DFT results

Formula; Symmetry; System; Theory; Lowest zone-center optical phonon frequency (negative if imaginary) [cm-1]
LaAuSO2; P2_1, no. 4; (001) biaxial strain, ε = -1.2%; HSE06; 50.65